Calculated properties

SnAu₂Ba₂ in Immm was studied in SevenNet-l3i5 (machine-learned potential), where its unit cell volume equals 322.4 Å³, its number of atoms in the cell equals 10 and its volume per atom equals 32.24 Å³. SrCaZr2O6 in P4/mmm was studied in DFT (PBEsol), where its unit cell volume equals 139.2 Å³, its number of atoms in the cell equals 10 and its volume per atom equals 13.92 Å³.